crystal; method; remark; result
TiO2(112) (I41/amd)/triclinic HfZrO4(001) [baddeleyite (001)]; r²SCAN+rVV10; -; "work of separation 2.33 J m⁻²; shortest nearest-neighbor distance across the interface 1.92 angstrom; interface dipole Δ 0.40 eV"
fcc Cu(100)/monoclinic CaGa4O7(110); r²SCAN+rVV10; this method failed a lab check: work of separation; work of separation 1.52 J m⁻²
Ru(0001) on a CaTiO3(001) (orthorhombic perovskite structure) substrate; r²SCAN+rVV10; this method failed a lab check: a work of adhesion's change between two substrates; "work of separation 1.41 J m⁻²; work of adhesion (capped at twice the metal surface energy) 1.41 J m⁻²; wetting angle 124 deg"
I4/mmm Ba2ZnN2(001) on P4mm BaTiO3(100); r²SCAN+rVV10; -; "work of separation 3.03 J m⁻²; shortest nearest-neighbor distance across the interface 2.04 angstrom; interface dipole Δ -3.95 eV"
I4/mmm Pt2Si(101) on R-3m Sb2Te3(0001); r²SCAN+rVV10; this method failed a lab check: work of separation; work of separation 0.89 J m⁻²
kesterite Cu2ZnGeTe4(001)/cubic AlP(100); r²SCAN+rVV10; -; "work of separation 1.24 J m⁻²; shortest nearest-neighbor distance across the interface 2.22 angstrom"
P212121 BeO2H2(001) on P63mc BeO(11-20); r²SCAN+rVV10; -; "work of separation 1.53 J m⁻²; shortest nearest-neighbor distance across the interface 1.64 angstrom; interface dipole Δ 0.517 eV"
Im-3m V(110) on Pna21 ZnSiN2(100); r²SCAN+rVV10; this method failed a lab check: work of separation; work of separation 3.52 J m⁻²